r2SCAN gives BaCa2B12O21 (Pm) a unit cell volume of 602.6 Å³, a number of formula units Z of 2 and a volume per atom of 8.370 Å³. PBEsol predicts that Tl2MgFCl3 (Immm) has a unit cell volume (14 atoms) of 328.1 Å³. SG4 gives TaMoRuPt (Ama2) a unit cell volume of 245.7 Å³ and a number of atoms in the cell of 16. rev-vdW-DF2 predicts that TlLu2AsS2 (P-3m1) has a unit cell volume (Z = 1) of 145.2 Å³. r²SCAN+U+rVV10 gives Ti3GeO8 (Cmmm) a unit cell volume (Z = 2) of 242.6 Å³ and a volume per atom of 10.11 Å³. PBEsol predicts that LiCuAg2Cl4 (Pmm2) has a unit cell volume (Z = 1) of 176.9 Å³. GAM predicts that Co3Ge (Fm-3m) has a unit cell volume of 183.0 Å³ and a number of atoms in the cell of 16. r²SCAN+rVV10 predicts that ScAlSb2O6 (P21/c) has a unit cell volume of 232.2 Å³, a number of atoms in the cell of 20 and a volume per atom of 11.61 Å³. r2SCAN gives BaPt3Ag2 (P6/mmm) a unit cell volume (6 atoms) of 121.2 Å³. r²SCAN+rVV10 gives La4InSb2 (I-42d) a unit cell volume of 921.5 Å³ and a number of formula units Z of 4. PBE predicts that HfZr2TiO8 (I-42m) has a unit cell volume of 269.1 Å³ and a number of formula units Z of 2. r2SCAN predicts that Sc4Ir3Sn (P4/mmm) has a unit cell volume of 143.2 Å³ and a number of atoms in the cell of 8. HSE06 predicts that MgZr2Pt9 (P4/mmm) has a unit cell volume of 189.0 Å³, a number of atoms in the cell of 12 and a volume per atom of 15.75 Å³. HSE06 predicts that BaMgCdSb2 (F222) has a unit cell volume of 617.9 Å³ and a number of formula units Z of 4. PBEsol gives Li2Ag3F6 (C2/m) a unit cell volume of 264.9 Å³, a number of formula units Z of 2 and a volume per atom of 12.04 Å³. r²SCAN+D3(BJ) gives VSn2S6 (R-3) a unit cell volume (hexagonal axes) of 576.4 Å³ and a number of formula units Z of 3.